- (H3O)2SO4·6H2O [Cc]: r2SCAN+rVV10 electric field gradient Vzz at S 0.51 ×10²¹ V/m², EFG asymmetry parameter η at the S site 0.74, absolute value of the nuclear quadrupole coupling constant of sulfur 0.850 MHz, maximum sulfur nuclear quadrupole resonance (NQR) frequency 0.462 MHz
- EuIn2As2 [No. 194]: revPBE+D3 spin moment of europium 6.79 μB
- NbGe6 [No. 23]: DFT-r2SCAN net magnetization 0.0 Bohr magnetons per atom
- WSb2 [No. 58]: DFT-PBEsol density of electronic states g(E) within roughly 0.4 eV on either side of the Fermi level 0.748 states/eV per atom
- BeCN2 [I-42d]: GW (G₀W₀@r2SCAN) theoretical min. direct gap 7.109 eV
- Rb3ReBr2F6 [No. 12]: DFT-r2SCAN energy above the convex hull 72 meV atom⁻¹, atomization energy per atom 3.84 eV/atom, mass density 3.42 g/cm3, formation energy with SOC -2.363 eV/atom
- NaMo3O8 [No. 12]: r2SCAN+U energy above the convex hull 19 meV atom⁻¹, mass density 3.98 g/cm3
- Sm6Zn2CuAl3 [No. 65]: DFT-PBEsol net magnetization 3.0 Bohr magnetons per atom
- TiPtCuAl [No. 216], (1 1 0) facet, 4.3 Å thin film: DFT-r2SCAN theoretical electronic band gap 0.0 eV
- Y3Sc2AlN6 [P4/mmm]: DFT-PBEsol bulk modulus B 185 GPa
- Na4Ni5O10 [No. 2]: r2SCAN+U maximum spin moment within an atomic sphere 1.66 μB
- CsTb5S8 [No. 12]: r2SCAN+rVV10 shifted to the HSE06 gap n(0) 2.29, high-frequency dielectric constant 5.23, refractive index n (λ = 589 nm) 2.41, Δn(λ → ∞) 0.098, birefringence at 589 nm 0.123, Abbe number 13
- La5Co2Al3 [No. 63]: DFT-r2SCAN unscreened plasma energy of the conduction electrons 1.80 eV, minimum unscreened plasma energy over polarizations 1.61 eV, lowest plasmon energy 11.99 eV, −ε′/ε″ (633 nm) 0.13, αs (opaque sample) 41 %, visible light transmittance of a 10 nm film 22 %
- BaCdAg2Zn [No. 22]: DFT-HSE06 theoretical electronic band gap 0.0 eV
- ordered Cd0.5Zn0.5P2 [No. 20]: HSEsol high-frequency dielectric constant 13.95, frequency of the softest optical mode at the Brillouin-zone center 48 1/cm, highest phonon frequency at Γ with the non-analytical term correction 492 1/cm
- MgMn3Rh3P4 [P-6m2]: DFT-r2SCAN D(EF) 0.42 per eV per atom
- CuCr4RhSe8 [No. 216]: DFT-r2SCAN heat of formation -0.6 eV/atom
- SrAuSn2 [No. 11]: DFT-r2SCAN average partial charge on strontium by Bader partitioning 1.43 e, average partial charge on gold by Bader partitioning -1.15 e, average partial charge on tin by Bader partitioning -0.14 e
- Y2CH2 [No. 164]: DFT-r2SCAN (remark: metallic, and in good metals electrons carry most of the heat) Pugh ratio (K/G) 1.40, longitudinal speed of sound 6.51 km s⁻¹, transverse sound velocity 3.94 km s⁻¹, average acoustic velocity 4.35 km s⁻¹, Debye temperature 538 K, κ_min 1.4 W/m-K
- U3Np2P2 [No. 12]: DFT-r2SCAN occupied Np 5f band centre relative to EF -0.98 eV, occupation n_3p per P atom 3.1, occupied P 3p band centre relative to EF -3.64 eV
- Ba6RhSe2I3 [No. 12]: r2SCAN+rVV10 Ba–Rh nearest-neighbor distance 3.00 Å, Ba–Se nearest-neighbor distance 3.25 Å, Ba–I nearest-neighbor distance 3.57 Å
- GdPd2Cd [P63/mmc]: DFT-r2SCAN m(Gd) 7.09 μB
- magnesium scandium selenide spinel: DFT-r2SCAN splitting of the top two valence bands 0.00 eV
- Sn2Si7C [No. 160], neutral tin vacancy (next to 3 C and 1 Si), 40-atom host supercell, chemical potentials taken from the elemental phases: DFT-r2SCAN ΔEf 3.9 eV